DFT results

## LiLa2FeO6 (R-3)
r2SCAN+U results
max. atomic moment: 2.65 Bohr magnetons
μ_0M: 0.00 T
magnetic energy difference ΔE = E_other − E_FM (lowest-energy other order): -9 meV per magnetic atom